| Crystal | Symmetry | System | Theory | Remark | Result |
|---|---|---|---|---|---|
| Rb3YAc2Se6 | C2/m | - | r²SCAN+rVV10 | - | hull distance 14 meV per atom; crystal binding energy relative to isolated atoms 4.62 eV atom⁻¹; mass per unit volume 5.18 g cm⁻³; ΔH_f (incl. SOC) -2.060 eV atom⁻¹ |
| ZrCuZn₃ | P2₁/m | - | r2SCAN meta-GGA | - | width of the photon-energy range with hyperbolic dispersion 0.00 eV; mean interband ε″ (800–2500 nm) 46 |
| KLi3Pa2Se6 | C2/m | - | r²SCAN+rVV10 | - | electron effective mass along c 8.6 m0; electron m* (∥ b) 11 m0 |
| a-SiN₁.₃₃₃ | - | F-on-N substitution, mean over sites | HSE06 hybrid DFT | this method failed its lab check in oxides; a learned potential made the glass | charge-state transition level (0/2+) referenced to the VBM 1.10 eV; charge-state transition level (0/2+) under the CBM 3.11 eV |